compound & symmetry & method & result \\
\hline
orthorhombic CdZn$_7$O$_8$ & Amm2 & r²SCAN & cell volume 392.5 Å³; number of formula units Z 2 \\
In4As3Sb & Amm2 & r²SCAN & volume of the unit cell 480.6 Å³; number of formula units Z 2 \\
rhombohedral K$_2$Na(SCN)$_3$ & R3 & r²SCAN & unit cell volume (hexagonal axes, Z = 3) 802.1 Å³; volume per atom 22.28 Å³ \\
orthorhombic ordered Hf$_{0.5}$ZrTi$_{0.5}$N & Amm2 & MACE-MPA-0 (machine-learned potential) & cell volume (12 atoms) 181.6 Å³ \\